Simulation summary

trigonal AgNi2Te3 (space group No. 164) was studied in DFT-r2SCAN, where its absorptive part of the interband relative permittivity at 0.5 eV equals 26, its absorptive part of the interband relative permittivity at 0.75 eV equals 30, its absorptive part of the interband relative permittivity at 1 eV equals 32, its absorptive part of the interband relative permittivity at 1.25 eV equals 30, its absorptive part of the interband relative permittivity at 1.5 eV equals 31 and its absorptive part of the interband relative permittivity at 2 eV equals 22.